First-principles data

- Rb3NaCe2Te6 [C2/m]: r2SCAN shifted to the HSE06 gap + spin-orbit coupling zero-frequency electronic refractive index 2.63, electronic dielectric constant 6.94, index of refraction n for 589 nm light 2.55, zero-frequency electronic birefringence Δn(0) 0.312, Δn(589 nm) 0.046, direct optical absorption onset E$_{onset}$ at 1 μm⁻¹ 1.35 eV
- Rb$_{2}$UPu$_{2}$Se$_{6}$ [C2/m]: r2SCAN+rVV10 shifted to the HSE06 gap zero-frequency electronic refractive index 2.37, electronic dielectric constant 5.61, index of refraction n for 589 nm light 2.97, zero-frequency electronic birefringence Δn(0) 0.459, Δn(589 nm) 1.323, direct optical absorption onset E$_{onset}$ at 1 μm⁻¹ 1.85 eV
- RbCdSbBr6 [P312, No. 149]: r2SCAN+rVV10 shifted to the HSE06 gap zero-frequency electronic refractive index 2.00, electronic dielectric constant 4.02, index of refraction n for 589 nm light 2.11, zero-frequency electronic birefringence Δn(0) 0.028, Δn(589 nm) 0.038, Abbe number 13
- C$_{10}$H$_{30}$N$_{4}$NiO$_{6}$ [P-1]: r2SCAN+rVV10 shifted to the HSE06 gap zero-frequency electronic refractive index 1.57, electronic dielectric constant 2.46, index of refraction n for 589 nm light 1.58, zero-frequency electronic birefringence Δn(0) 0.076, Δn(589 nm) 0.080, Abbe number 63
- C16H12MnN8 [C2/c]: r2SCAN+rVV10 shifted to the HSE06 gap zero-frequency electronic refractive index 1.71, electronic dielectric constant 2.93, index of refraction n for 589 nm light 1.74, zero-frequency electronic birefringence Δn(0) 0.205, Δn(589 nm) 0.221, Abbe number 32
- AuCrF$_{6}$ [R-3]: r2SCAN+U shifted to the HSE06 gap zero-frequency electronic refractive index 2.15, electronic dielectric constant 4.60, index of refraction n for 589 nm light 2.83, zero-frequency electronic birefringence Δn(0) 0.103, Δn(589 nm) 0.285, direct optical absorption onset E$_{onset}$ at 1 μm⁻¹ 2.36 eV
- Cd(NH$_{2}$)I [Pmma]: r2SCAN+rVV10 shifted to the HSE06 gap zero-frequency electronic refractive index 1.99, electronic dielectric constant 3.96, index of refraction n for 589 nm light 2.05, zero-frequency electronic birefringence Δn(0) 0.086, Δn(589 nm) 0.104, Abbe number 23
- Sb$_{3}$AsS$_{6}$ [Cmc2$_{1}$]: r2SCAN+rVV10 shifted to the HSE06 gap zero-frequency electronic refractive index 2.93, electronic dielectric constant 8.56, index of refraction n for 589 nm light 3.45, zero-frequency electronic birefringence Δn(0) 0.128, Δn(589 nm) 0.301, direct optical absorption onset E$_{onset}$ at 1 μm⁻¹ 2.26 eV
- UOCl$_{4}$ [I4/m]: r2SCAN+rVV10 shifted to the HSE06 gap zero-frequency electronic refractive index 2.04, electronic dielectric constant 4.15, index of refraction n for 589 nm light 2.15, zero-frequency electronic birefringence Δn(0) 0.157, Δn(589 nm) 0.200, Abbe number 11
- K$_{3}$HoY$_{2}$Se$_{6}$ [C2/m]: r2SCAN+rVV10 shifted to the HSE06 gap zero-frequency electronic refractive index 2.26, electronic dielectric constant 5.13, index of refraction n for 589 nm light 2.40, zero-frequency electronic birefringence Δn(0) 0.115, Δn(589 nm) 0.158, Abbe number 12
- CaC2S2O6F6 [R-3]: r2SCAN+rVV10 shifted to the HSE06 gap zero-frequency electronic refractive index 1.47, electronic dielectric constant 2.16, index of refraction n for 589 nm light 1.48, zero-frequency electronic birefringence Δn(0) 0.041, Δn(589 nm) 0.041, Abbe number 82
- TlPb2InCl8 [P2/m]: r2SCAN+rVV10 shifted to the HSE06 gap zero-frequency electronic refractive index 1.96, electronic dielectric constant 3.85, index of refraction n for 589 nm light 2.03, zero-frequency electronic birefringence Δn(0) 0.053, Δn(589 nm) 0.056, Abbe number 20
- Sr$_{2}$CoIrO$_{6}$ [P-1]: r2SCAN+U shifted to the HSE06 gap zero-frequency electronic refractive index 2.81, electronic dielectric constant 7.92, index of refraction n for 589 nm light 2.11, zero-frequency electronic birefringence Δn(0) 0.150, Δn(589 nm) 0.201, direct optical absorption onset E$_{onset}$ at 1 μm⁻¹ 1.45 eV
- PbCd$_{2}$HfO$_{6}$ [R3]: r2SCAN shifted to the HSE06 gap zero-frequency electronic refractive index 2.15, electronic dielectric constant 4.63, index of refraction n for 589 nm light 2.24, zero-frequency electronic birefringence Δn(0) 0.053, Δn(589 nm) 0.057, Abbe number 17
- Mg$_{2}$MnBr$_{6}$ [P-31m]: r2SCAN+U+rVV10 shifted to the HSE06 gap zero-frequency electronic refractive index 1.87, electronic dielectric constant 3.48, index of refraction n for 589 nm light 1.90, zero-frequency electronic birefringence Δn(0) 0.032, Δn(589 nm) 0.034, Abbe number 36
- Tl$_{2}$Ag$_{2}$HgF$_{6}$ [C2/m]: r2SCAN shifted to the HSE06 gap zero-frequency electronic refractive index 1.96, electronic dielectric constant 3.85, index of refraction n for 589 nm light 2.05, zero-frequency electronic birefringence Δn(0) 0.197, Δn(589 nm) 0.236, Abbe number 14
- Na$_{2}$BaMn(PO$_{4}$)$_{2}$ [P-3m1]: r2SCAN+U shifted to the HSE06 gap zero-frequency electronic refractive index 1.66, electronic dielectric constant 2.76, index of refraction n for 589 nm light 1.68, zero-frequency electronic birefringence Δn(0) 0.022, Δn(589 nm) 0.022, Abbe number 65
- PbS [P6$_{3}$/mmc]: r2SCAN shifted to the HSE06 gap + spin-orbit coupling zero-frequency electronic refractive index 3.19, electronic dielectric constant 10.2, index of refraction n for 589 nm light 4.03, zero-frequency electronic birefringence Δn(0) 0.659, Δn(589 nm) 1.707, direct optical absorption onset E$_{onset}$ at 1 μm⁻¹ 1.21 eV; vs experiment: PbS (Fm-3m): refractive index 4.2 (at 1900 nm, 298 K); PbS (rocksalt, Fm-3m): electronic permittivity 16.8 (300 K)
- scheelite-type LiHoF$_{4}$: r2SCAN shifted to the HSE06 gap zero-frequency electronic refractive index 1.48, electronic dielectric constant 2.20, index of refraction n for 589 nm light 1.49, zero-frequency electronic birefringence Δn(0) 0.012, Δn(589 nm) 0.012, Abbe number 110; vs experiment: refractive index 1.464 (scheelite, in the basal plane)
- TiGeSe$_{4}$ [Cmc2$_{1}$]: r2SCAN+rVV10 shifted to the HSE06 gap zero-frequency electronic refractive index 3.25, electronic dielectric constant 10.6, index of refraction n for 589 nm light 3.61, zero-frequency electronic birefringence Δn(0) 0.405, Δn(589 nm) 0.334, direct optical absorption onset E$_{onset}$ at 1 μm⁻¹ 1.33 eV
- LiCm$_{5}$S$_{8}$ [I-4]: r2SCAN shifted to the HSE06 gap zero-frequency electronic refractive index 2.73, electronic dielectric constant 7.43, index of refraction n for 589 nm light 2.93, zero-frequency electronic birefringence Δn(0) 0.025, Δn(589 nm) 0.025, direct optical absorption onset E$_{onset}$ at 1 μm⁻¹ 2.80 eV
- ZrSnO$_{4}$ [I4$_{1}$/a]: r2SCAN shifted to the HSE06 gap zero-frequency electronic refractive index 2.09, electronic dielectric constant 4.37, index of refraction n for 589 nm light 2.13, zero-frequency electronic birefringence Δn(0) 0.070, Δn(589 nm) 0.075, Abbe number 36
- Sr$_{3}$UO$_{6}$ [P2$_{1}$/c]: r2SCAN shifted to the HSE06 gap zero-frequency electronic refractive index 1.90, electronic dielectric constant 3.60, index of refraction n for 589 nm light 1.93, zero-frequency electronic birefringence Δn(0) 0.024, Δn(589 nm) 0.025, Abbe number 35
- PdP3O9 [P-1]: r2SCAN shifted to the HSE06 gap zero-frequency electronic refractive index 1.72, electronic dielectric constant 2.97, index of refraction n for 589 nm light 1.78, zero-frequency electronic birefringence Δn(0) 0.100, Δn(589 nm) 0.120, direct optical absorption onset E$_{onset}$ at 1 μm⁻¹ 2.65 eV